[r2SCAN+rVV10] Fe₂Rb₃S₄ (space group No. 62): maximum sphere-projected spin moment = 3.37 Bohr magnetons, average spin splitting in the highest 1 eV of occupied states = 0.004 eV, average spin splitting within 1 eV above the conduction band minimum = 0.004 eV
[r²SCAN] CuMnS₃Sr (space group No. 11): maximum sphere-projected spin moment = 3.76 Bohr magnetons
[r²SCAN] B₄Co₄Zr (space group No. 86): maximum sphere-projected spin moment = 0.70 Bohr magnetons
[r2SCAN+U] Rb3Li2PuBr9 (space group P-3m1): maximum sphere-projected spin moment = 4.03 Bohr magnetons
[r2SCAN+U] K₂O₆PuSc (space group No. 225): maximum sphere-projected spin moment = 1.24 Bohr magnetons
[r²SCAN] Cu₃Sc₅ (space group No. 123): maximum sphere-projected spin moment = 0.16 Bohr magnetons
[r²SCAN] Co₂RuSc₄Sn (space group No. 166): maximum sphere-projected spin moment = 1.61 Bohr magnetons
[r²SCAN] FeMg₁₃ (space group No. 12): maximum sphere-projected spin moment = 2.80 Bohr magnetons
[r²SCAN] Ac₂LiO₆Ru (space group No. 12): maximum sphere-projected spin moment = 1.55 Bohr magnetons
[r²SCAN] FeIn₅Ti (space group No. 123): maximum sphere-projected spin moment = 2.44 Bohr magnetons
[r²SCAN] Co₂La₆Zn (space group No. 71): maximum sphere-projected spin moment = 0.33 Bohr magnetons
[r2SCAN+U] FeO₃Si (space group No. 14): maximum sphere-projected spin moment = 3.48 Bohr magnetons, energy change from the most favourable altermagnetic order to the most favourable competing order = -3.6 meV per magnetic atom
[r²SCAN] Li3AgPu2Se6 (space group C2/m): maximum sphere-projected spin moment = 4.27 Bohr magnetons
[r²SCAN] Cr3Ni6Rh2 (space group P-1): maximum sphere-projected spin moment = 2.56 Bohr magnetons
[r2SCAN+U+rVV10] KSrCoBr5 (space group C2/c): maximum sphere-projected spin moment = 2.62 Bohr magnetons
[r2SCAN+U] AsNaO₅V (space group No. 14): maximum sphere-projected spin moment = 0.73 Bohr magnetons, energy change from the most favourable altermagnetic order to the most favourable competing order = -4.1 meV per magnetic atom